DFT (r2SCAN) run on Zr3FeAl3Sn2 in P-62m finished: ΔE_hull = 94 meV atom⁻¹, cohesion energy = 4.78 eV/atom, Fermi-level density of states = 0.44 per eV per atom, unrenormalised electronic heat capacity coefficient = 9.27 mJ/(mol K²), density = 6.28 g/cm3, energy of formation including the spin-orbit interaction = -0.441 eV/atom
DFT (r2SCAN) run on Ti2Cr2AlC3 MAX phase finished: ΔE_hull = 0.0 meV atom⁻¹, Fermi-level density of states = 0.20 per eV per atom, unrenormalised electronic heat capacity coefficient = 3.84 mJ/(mol K²), density = 4.96 g/cm3
DFT (r2SCAN) run on Fe2Rh5Pt in I4/mmm, #139 finished: ΔE_hull = 12 meV atom⁻¹, cohesion energy = 5.43 eV/atom, Fermi-level density of states = 0.69 per eV per atom, unrenormalised electronic heat capacity coefficient = 13.04 mJ/(mol K²), density = 12.45 g/cm3, energy of formation including the spin-orbit interaction = -0.152 eV/atom
r2SCAN+rVV10 run on amorphous (Al0.71B0.29)2O3 (remark: a learned potential made the glass) finished: phonon entropy at 300 K = 1.48 k_B per atom, zero-point energy (ZPE) = 103 meV atom⁻¹
DFT (r2SCAN) run on Ti4MnGa3 in Pmm2 finished: ΔE_hull = 84 meV atom⁻¹, cohesion energy = 4.18 eV/atom, Fermi-level density of states = 0.66 per eV per atom, unrenormalised electronic heat capacity coefficient = 12.48 mJ/(mol K²), density = 5.96 g/cm3
DFT (r2SCAN) run on BaFe2P2 in I4/mmm, #139 finished: heat capacity Cv at 50 K = 30.5 J/(mol K), heat capacity Cv at 100 K = 66.0 J/(mol K), heat capacity Cv at 200 K = 101.5 J/(mol K), heat capacity Cv at 298 K = 113.0 J/(mol K), heat capacity Cv at 600 K = 121.5 J/(mol K), heat capacity Cv at 1000 K = 123.5 J/(mol K)
DFT (r2SCAN) run on Hf3NiAu2Al3 in P-62m, #189 finished: ΔE_hull = 0.0 meV atom⁻¹, cohesion energy = 5.26 eV/atom, Fermi-level density of states = 0.33 per eV per atom, unrenormalised electronic heat capacity coefficient = 6.93 mJ/(mol K²), density = 11.43 g/cm3, energy of formation including the spin-orbit interaction = -0.703 eV/atom
PBEsol+DMFT run on Cu2CoS3 in Pmmn, #59, uniaxial strain ∥ [001]: +1%, transverse dimensions constant finished: Sommerfeld coefficient γ = 7.296 mJ/(mol K²)
DFT (r2SCAN) run on La2RhSi in Amm2, #38 finished: ΔE_hull = 49 meV atom⁻¹, cohesion energy = 5.29 eV/atom, Fermi-level density of states = 1.00 per eV per atom, unrenormalised electronic heat capacity coefficient = 9.44 mJ/(mol K²), density = 6.76 g/cm3
PBEsol+DMFT run on ScNiBi2 in P4/nmm, #129 finished: Sommerfeld coefficient γ = 5.648 mJ/(mol K²)
PBEsol+DMFT run on Pd5Ni7 (100) in C2/m, #12, 5.8 Å thick finished: Sommerfeld coefficient γ = 238.9 mJ/(mol K²)
DFT (r2SCAN) run on Sc5Mg4Hf in P4/mmm, #123 finished: ΔE_hull = 19 meV atom⁻¹, cohesion energy = 3.35 eV/atom, Fermi-level density of states = 0.82 per eV per atom, unrenormalised electronic heat capacity coefficient = 19.3 mJ/(mol K²), density = 3.55 g/cm3, energy of formation including the spin-orbit interaction = -0.015 eV/atom
r2SCAN, harmonic, at constant volume run on PdAuIn2 in P-3m1, #164 finished: lattice specific heat at 298 K in the harmonic approximation (r2SCAN) = 97.2 J/(mol K)
r2SCAN+rVV10 run on Ba2ZnBi2 in Ibam, #72 finished: heat capacity Cv at 50 K = 79.5 J/(mol K), heat capacity Cv at 100 K = 109.5 J/(mol K), heat capacity Cv at 200 K = 120.5 J/(mol K), heat capacity Cv at 298 K = 123.0 J/(mol K), heat capacity Cv at 600 K = 124.0 J/(mol K), heat capacity Cv at 1000 K = 124.5 J/(mol K)
DFT (r2SCAN) run on Mn3Rh4Sn in I4/mmm, #139 finished: ΔE_hull = 0.0 meV atom⁻¹, cohesion energy = 4.87 eV/atom, Fermi-level density of states = 0.47 per eV per atom, unrenormalised electronic heat capacity coefficient = 8.88 mJ/(mol K²), density = 9.85 g/cm3, energy of formation including the spin-orbit interaction = -0.525 eV/atom
r2SCAN+rVV10 run on LaAs2 in Cmce, #64 finished: ΔE_hull = 65 meV atom⁻¹, cohesion energy = 4.64 eV/atom, Fermi-level density of states = 0.36 per eV per atom, unrenormalised electronic heat capacity coefficient = 2.58 mJ/(mol K²), density = 6.44 g/cm3; vs observed: LaAs2 (high-temperature LaAs2 type (above 750 C), C2/c): density = 6.389 g/cm³ (B2/b setting, gamma = 135.16 deg, X-ray diffraction)
PBEsol+DMFT run on Ba2CoIr3As4 in C222, #21 finished: Sommerfeld coefficient γ = 26.34 mJ/(mol K²)
PBEsol+DMFT run on Rh3Co2 in I4/mmm, #139 finished: Sommerfeld coefficient γ = 44.965 mJ/(mol K²)
r2SCAN+U run on ZnVO3 in P-1, #2 finished: heat capacity Cv at 50 K = 12.5 J/(mol K), heat capacity Cv at 100 K = 35.5 J/(mol K), heat capacity Cv at 200 K = 73.0 J/(mol K), heat capacity Cv at 298 K = 94.0 J/(mol K), heat capacity Cv at 600 K = 115.0 J/(mol K), heat capacity Cv at 1000 K = 121.0 J/(mol K)
PBEsol+DMFT run on TiW3 in Fm-3m finished: Sommerfeld coefficient γ = 7.888 mJ/(mol K²)
PBEsol+DMFT run on Ni3HgAlGa in Pmmm, #47 finished: Sommerfeld coefficient γ = 7.818 mJ/(mol K²)
DFT (r2SCAN) run on Zr2Pt9Sb in P4/mmm, #123 finished: ΔE_hull = 50 meV atom⁻¹, cohesion energy = 6.21 eV/atom, Fermi-level density of states = 0.30 per eV per atom, unrenormalised electronic heat capacity coefficient = 8.5 mJ/(mol K²), density = 17.36 g/cm3, energy of formation including the spin-orbit interaction = -0.750 eV/atom
r2SCAN+rVV10 run on Ba6Bi2ON in Fm-3m, #225 finished: ΔE_hull = 18 meV atom⁻¹, cohesion energy = 4.02 eV/atom, Fermi-level density of states = 0.34 per eV per atom, unrenormalised electronic heat capacity coefficient = 8.1 mJ/(mol K²), density = 6.49 g/cm3, energy of formation including the spin-orbit interaction = -1.401 eV/atom
DFT (r2SCAN) run on Ni2Pd3 in C2/c, #15 finished: ΔE_hull = 47 meV atom⁻¹, cohesion energy = 4.29 eV/atom, Fermi-level density of states = 0.87 per eV per atom, unrenormalised electronic heat capacity coefficient = 10.30 mJ/(mol K²), density = 10.78 g/cm3
r2SCAN+rVV10 run on AuAsSe in Pca21 finished: lattice vibrational entropy at 50 K = 19.2 J/(mol K), lattice vibrational entropy at 100 K = 46.5 J/(mol K), lattice vibrational entropy at 200 K = 88.2 J/(mol K), lattice vibrational entropy at 298 K = 116.1 J/(mol K), lattice vibrational entropy at 600 K = 166.8 J/(mol K), lattice vibrational entropy at 1000 K = 204.9 J/(mol K)
PBEsol+DMFT run on rutile VO2 finished: Sommerfeld coefficient γ = 20.790 mJ/(mol K²)
DFT (r2SCAN) run on YRhF6 in R-3, #148 finished: lattice vibrational entropy at 50 K = 19.2 J/(mol K), lattice vibrational entropy at 100 K = 60.0 J/(mol K), lattice vibrational entropy at 200 K = 138.4 J/(mol K), lattice vibrational entropy at 298 K = 200.0 J/(mol K), lattice vibrational entropy at 600 K = 325.6 J/(mol K), lattice vibrational entropy at 1000 K = 424.0 J/(mol K)
PBEsol+DMFT run on TbNi2Ge2 (100) in I4/mmm, #139, 4.0 Å thick finished: Sommerfeld coefficient γ = 9.755 mJ/(mol K²)
DFT (r2SCAN) run on Sc3ZrAu4 in R-3m finished: ΔE_hull = 41 meV atom⁻¹, cohesion energy = 4.69 eV/atom, Fermi-level density of states = 0.87 per eV per atom, unrenormalised electronic heat capacity coefficient = 16.32 mJ/(mol K²), density = 10.77 g/cm3, energy of formation including the spin-orbit interaction = -0.788 eV/atom
DFT (r2SCAN) run on α-WB finished: superconducting gap Δ = 0.19 meV, spread in the pairing gap Δ = 48 %, λL = 40 nm, ξ = 530 nm, electronic specific heat coefficient γ including electron-phonon enhancement = 1.9 mJ/(K² mol of formula units), sum of the spin-up and spin-down DOS at the Fermi energy = 0.28 per eV per atom; vs observed: Sommerfeld coefficient = 2.12 mJ/(mol K²)
DFT (r2SCAN) run on CaAu2Sb in Fm-3m, #225 finished: ΔE_hull = 160 meV atom⁻¹, cohesion energy = 3.40 eV/atom, Fermi-level density of states = 0.48 per eV per atom, unrenormalised electronic heat capacity coefficient = 4.56 mJ/(mol K²), density = 10.52 g/cm3, energy of formation including the spin-orbit interaction = -0.517 eV/atom
DFT (r2SCAN) run on GdRu4B4 in I41/acd, #142 finished: ΔE_hull = 0.0 meV atom⁻¹, cohesion energy = 6.51 eV/atom, Fermi-level density of states = 0.75 per eV per atom, unrenormalised electronic heat capacity coefficient = 15.93 mJ/(mol K²), density = 9.60 g/cm3